Computed values

IrCuIn2 [P4/mmm] was studied in r²SCAN+SOC, where its unit cell volume equals 67.21 Å³, its number of formula units Z equals 1 and its volume per atom equals 16.80 Å³.
Ba5AgAu4 [P4/mmm] was studied in r2SCAN meta-GGA, where its unit-cell volume equals 320.1 Å³ and its number of atoms in the cell equals 10.
Within r²SCANh, mullite-type Bi₂Fe₄O₉ is found to have a unit cell volume of 405.0 Å³ and a number of atoms in the cell of 30.
Within r2SCAN meta-GGA, hexagonal InAlO₃ [P6₃/mmc] is found to have a cell volume (Z = 2) of 108.6 Å³ and a volume per atom of 10.86 Å³.
rhombohedral LaGaTe₂ [R3̄m] was studied in r²SCAN+rVV10, where its conventional cell volume (hexagonal axes, 12 atoms) equals 406.7 Å³ and its volume per atom equals 33.89 Å³.
orthorhombic ordered Hf₀.₂₅Zr₀.₅Ti₀.₂₅S₂ [Amm2] was studied in DFT (PBEsol), where its cell volume equals 551.0 Å³ and its number of atoms in the cell equals 24.
Within DFT (PBEsol), trigonal Pt₂AgCu₂In [P3m1] is found to have a unit-cell volume (6 atoms) of 90.42 Å³.
monoclinic In₃AsS₂Se₄ [Cm] was studied in rVV10, where its unit cell volume (20 atoms) equals 504.3 Å³ and its volume per atom equals 25.21 Å³.
rhombohedral LuCr₂AlO₆ [R3] was studied in HSEsol, where its unit cell volume (hexagonal axes) equals 299.4 Å³, its number of formula units Z equals 3 and its volume per atom equals 9.981 Å³.
Within PET-MAD-S 1.6+D3(BJ) (machine-learned potential), tetragonal PbHg₂ZnTe₄ [P4̄m2] is found to have a cell volume of 285.4 Å³ and a number of atoms in the cell of 8.
Within r2SCAN meta-GGA, monoclinic AgIn [C2/m] is found to have a cell volume V (4 atoms) of 83.68 Å³.
BaPuV2O8 [C2/m] was studied in r2SCAN meta-GGA, where its volume of the unit cell (24 atoms) equals 410.2 Å³.
monoclinic SrPdPtBi₂ [P2₁/m] was studied in r²SCAN+rVV10, where its cell volume V (10 atoms) equals 251.4 Å³ and its volume per atom equals 25.14 Å³.
body-centered cubic W was studied in DFT (PBEsol) (remark: doubtful), where its conventional cell volume (2 atoms) equals 31.45 Å³ and its volume per atom equals 15.73 Å³.
Within MEAM (force field), tetragonal MnCoNi₆ [P4/mmm] is found to have a unit cell volume (8 atoms) of 89.09 Å³ and a volume per atom of 11.14 Å³.
Within SevenNet-0 (machine-learned potential), Pt4Ni4GeSi7 [Pm] is found to have a volume of the unit cell of 224.6 Å³ and a number of formula units Z of 1.
Within r²SCAN+rVV10, K2RuOsO6 [R3] is found to have a unit cell volume (hexagonal axes, Z = 3) of 434.1 Å³.
triclinic Li₃Ta₃TeO₁₂ [P1] was studied in r2SCAN meta-GGA, where its unit-cell volume (Z = 1) equals 207.3 Å³ and its volume per atom equals 10.91 Å³.
tetragonal ThZrSn [I4/mmm] was studied in DFT (PBE), where its conventional cell volume equals 330.6 Å³ and its number of formula units Z equals 4.
A15 Ta₃Ge [Pm3̄n] was studied in DFT (PBEsol), where its volume of the unit cell equals 134.2 Å³, its number of formula units Z equals 2 and its volume per atom equals 16.77 Å³.
Within r2SCAN meta-GGA, Sr3AlHO4 [I4/mcm] is found to have a volume of the unit cell of 506.9 Å³ and a number of atoms in the cell of 36.
hexagonal HfRhSn [P6̄2c] was studied in DFT (PBE), where its unit cell volume equals 342.0 Å³, its number of atoms in the cell equals 18 and its volume per atom equals 19.00 Å³.
trigonal GaAl₂As₃ [P3m1] was studied in GFN1-xTB (tight binding), where its cell volume V (Z = 2) equals 269.0 Å³.
Within PET-OMAD-S (machine-learned potential), stannite-type Cu₂HgGeTe₄ is found to have a conventional cell volume (Z = 2) of 450.9 Å³.
CaSb [P63/mmc] was studied in DFT (PBEsol), where its unit cell volume (4 atoms) equals 126.2 Å³ and its volume per atom equals 31.54 Å³.
monoclinic Sr₅PbNb₃₆O₉₆ [Pm] was studied in r2SCAN meta-GGA, where its cell volume V equals 1804 Å³ and its number of formula units Z equals 1.
Sm2Rh6BC [Fm-3m] was studied in MACE-MPA-0 (machine-learned potential), where its unit-cell volume (40 atoms) equals 601.1 Å³.
tetragonal La₂Au₃InAl₄ [P4̄m2] was studied in r2SCAN meta-GGA, where its cell volume (10 atoms) equals 213.3 Å³.
TaCo5 [P-62m] was studied in r2SCAN meta-GGA, where its unit cell volume equals 69.94 Å³ and its number of atoms in the cell equals 6.
K3HgI3 [R-3] was studied in r²SCAN+rVV10, where its unit-cell volume (hexagonal axes) equals 1953 Å³ and its number of formula units Z equals 6.
monoclinic Al₄Ga₂NP₂As₃ [Cm] was studied in GFN1-xTB (tight binding), where its unit cell volume equals 487.3 Å³ and its number of atoms in the cell equals 24.
orthorhombic Ti₂W₃C₅ [Amm2] was studied in DFT (PBEsol), where its volume of the unit cell equals 207.3 Å³ and its number of formula units Z equals 2.